DFT results

crystal & symmetry & method & energy separation between the two highest valence bands [eV] \\
\hline
Na2CaP2O7 & P-1 & r²SCAN & 0.00 \\
Ge$_{2}$Li$_{4}$MgS$_{7}$ & Cc & r²SCAN & 0.05 \\
Cl$_{4}$NaY & P2/c & r2SCAN+rVV10 & 0.06 \\
AgSe$_{2}$Tm & P2$_{1}$2$_{1}$2$_{1}$ & r²SCAN & 0.28 \\
F$_{4}$La$_{2}$S$_{2}$Sr & I4/mmm & r²SCAN & 0.00 \\
lanthanum oxide fluoride & Pnma & r²SCAN & 0.00 \\
C$_{22}$H$_{14}$BrN$_{3}$ & Cc & r2SCAN+rVV10 & 0.00 \\
Cl$_{6}$KSnTm & P312 & r2SCAN+rVV10 & 1.37 \\
ordered BaHg$_{0.5}$Zn$_{0.5}$OSe & P3m1 & r²SCAN & 0.00 \\
BiIn$_{2}$O$_{6}$Sc & R3 & r²SCAN & 1.03 \\
F$_{6}$H$_{3}$OP & P$\bar{1}$ & r2SCAN+rVV10 & 0.02 \\
RbVO2(SO4) & P212121 & r²SCAN & 0.00 \\